[r²SCAN+rVV10] NaGaSeS (space group Cc): cell volume V = 378.1 Å³, number of atoms in the cell = 16, volume per atom = 23.63 Å³